With r2SCAN + spin-orbit coupling, we obtain for holes in ScOCl [Pmmn] a Seebeck coefficient at 900 K and a carrier concentration of 1e+18 cm⁻³ of 863 uV/K, a Seebeck coefficient at 900 K and a carrier concentration of 1e+19 cm⁻³ of 665 uV/K, a Seebeck coefficient at 900 K and a carrier concentration of 1e+20 cm⁻³ of 467 uV/K and a Seebeck coefficient at 900 K and a carrier concentration of 1e+21 cm⁻³ of 273 uV/K.
With HSE06 + spin-orbit coupling, we obtain for conduction-band electrons in Ca₂GaAlO₅ [Ima2, no. 46] a Seebeck coefficient at 900 K and a carrier concentration of 1e+18 cm⁻³ of -534 uV/K, a Seebeck coefficient at 900 K and a carrier concentration of 1e+19 cm⁻³ of -338 uV/K and a Seebeck coefficient at 900 K and a carrier concentration of 1e+20 cm⁻³ of -156 uV/K.
With HSE06 + spin-orbit coupling, we obtain for holes in the valence band of ScInSe₂ [R-3m, no. 166] a Seebeck coefficient at 900 K and a carrier concentration of 1e+18 cm⁻³ of 160 uV/K, a Seebeck coefficient at 900 K and a carrier concentration of 1e+19 cm⁻³ of 224 uV/K and a Seebeck coefficient at 900 K and a carrier concentration of 1e+20 cm⁻³ of 103 uV/K.
With r2SCAN + spin-orbit coupling, we obtain for conduction-band electrons in Zn₄V₂O₉ [P2₁, no. 4] a Seebeck coefficient at 900 K and a carrier concentration of 1e+18 cm⁻³ of -731 uV/K, a Seebeck coefficient at 900 K and a carrier concentration of 1e+19 cm⁻³ of -533 uV/K, a Seebeck coefficient at 900 K and a carrier concentration of 1e+20 cm⁻³ of -334 uV/K and a Seebeck coefficient at 900 K and a carrier concentration of 1e+21 cm⁻³ of -133 uV/K.